Simulation summary

IrSi3 in P63mc by DFT (PBE) → volume of the unit cell 127.0 Å³, number of formula units Z 2
orthorhombic PbGe13O28 in Cmmm by r²SCAN+rVV10 → volume of the unit cell (84 atoms) 802.2 Å³